{"compound": "Sr3ZnON2", "space_group": "P4/mmm", "method": "HSE06", "computed band gap [eV]": 1.86}
{"compound": "scandium dioxide", "space_group": "C2/m, No. 12", "method": "HSE06", "computed band gap [eV]": 5.31}
{"compound": "Ag2MgSnCl6", "space_group": "R3", "method": "PBE0", "computed band gap [eV]": 4.96}
{"compound": "MnCoB3", "space_group": "Cmcm, No. 63", "method": "r²SCAN", "computed band gap [eV]": 0.00}
{"compound": "CaPd5As2", "space_group": "Immm, No. 71", "method": "r²SCAN", "computed band gap [eV]": 0.00}
{"compound": "IrCuMg4", "space_group": "P4/mmm, No. 123", "method": "r²SCAN+rVV10", "computed band gap [eV]": 0.00}
{"compound": "Ag2SbAsSe2", "space_group": "Pmn2_1, No. 31", "method": "HSE06", "computed band gap [eV]": 0.48}
{"compound": "RbHgRhF6", "space_group": "P312", "method": "HSE06", "computed band gap [eV]": 3.55}